DFT results

Y-Mg-Ag-Au compound YMg$_{2}$AgAu$_{4}$ (#166); DFT-r2SCAN; energy above the ground-state hull: 93 meV/atom; cohesive energy E$_{c}$: 3.57 eV per atom; N(E$_{F}$): 0.37 per eV per atom; unrenormalized Sommerfeld coefficient γ$_{0}$: 6.96 mJ/(mol K²); ρ$_{calc}$: 11.03 g/cc; formation energy per atom including spin-orbit coupling: -0.563 eV per atom
lanthanum osmium germanide (LaOsGe$_{3}$) (#107); DFT-r2SCAN; energy above the ground-state hull: 0.0 meV/atom; cohesive energy E$_{c}$: 5.30 eV per atom; N(E$_{F}$): 0.38 per eV per atom; unrenormalized Sommerfeld coefficient γ$_{0}$: 4.55 mJ/(mol K²); ρ$_{calc}$: 9.01 g/cc; formation energy per atom including spin-orbit coupling: -0.551 eV per atom
Ca-Pd compound Ca$_{6}$Pd$_{5}$ (#71); DFT-r2SCAN; energy above the ground-state hull: 28 meV/atom; cohesive energy E$_{c}$: 3.62 eV per atom; N(E$_{F}$): 0.36 per eV per atom; unrenormalized Sommerfeld coefficient γ$_{0}$: 9.3 mJ/(mol K²); ρ$_{calc}$: 4.95 g/cc
Sr-Rh-Sn compound SrRh$_{2}$Sn$_{2}$ (#139), (100)-oriented surface, 6.6 Å thick film; PBEsol+DMFT; linear specific heat coefficient γ: 7.875 mJ/(mol K²)
Tl$_{5}$GeTe$_{4}$Br$_{2}$ (#38); r2SCAN+rVV10; energy above the ground-state hull: 90 meV/atom; cohesive energy E$_{c}$: 2.80 eV per atom; N(E$_{F}$): 0.15 per eV per atom; unrenormalized Sommerfeld coefficient γ$_{0}$: 4.2 mJ/(mol K²); ρ$_{calc}$: 6.78 g/cc; formation energy per atom including spin-orbit coupling: -0.346 eV per atom
Y2ZnS4 (Pnma); DFT-r2SCAN; constant-volume heat capacity at 50 K: 42.0 J/(mol K); constant-volume heat capacity at 100 K: 96.6 J/(mol K); constant-volume heat capacity at 200 K: 145.6 J/(mol K); constant-volume heat capacity at 298 K: 160.3 J/(mol K); constant-volume heat capacity at 600 K: 170.8 J/(mol K); constant-volume heat capacity at 1000 K: 172.9 J/(mol K)
yttrium ruthenium gallium carbide (Y$_{2}$RuGaC) (#123); DFT-r2SCAN; energy above the ground-state hull: 59 meV/atom; cohesive energy E$_{c}$: 5.53 eV per atom; N(E$_{F}$): 0.54 per eV per atom; unrenormalized Sommerfeld coefficient γ$_{0}$: 6.35 mJ/(mol K²); ρ$_{calc}$: 6.32 g/cc
Y-Mg-Ru compound Y$_{2}$Mg$_{17}$Ru$_{4}$ (#121); DFT-r2SCAN; energy above the ground-state hull: 76 meV/atom; cohesive energy E$_{c}$: 2.76 eV per atom; N(E$_{F}$): 0.51 per eV per atom; unrenormalized Sommerfeld coefficient γ$_{0}$: 27.8 mJ/(mol K²); ρ$_{calc}$: 3.36 g/cc
Rh-Pt-Ga compound Rh$_{3}$PtGa$_{2}$ (#164); PBEsol+DMFT; linear specific heat coefficient γ: 7.998 mJ/(mol K²)
GaTi3N2 (P63/mmc); r2SCAN, harmonic; upper-to-lower edge frequency ratio of the lowest phonon band gap (r2SCAN, 1 if no gap): 1.36; r2SCAN zero-point vibrational energy: 63.0 meV/atom; vib. entropy (298 K, r2SCAN): 114.6 J/(mol K)
VW2C2N (Amm2); PBEsol+DMFT; linear specific heat coefficient γ: 1.872 mJ/(mol K²)
scandium titanium oxide (Sc$_{4}$TiO$_{4}$) (#87), lattice fixed to that of Sc$_{4}$TiN$_{4}$; PBEsol+DMFT; linear specific heat coefficient γ: 21.249 mJ/(mol K²)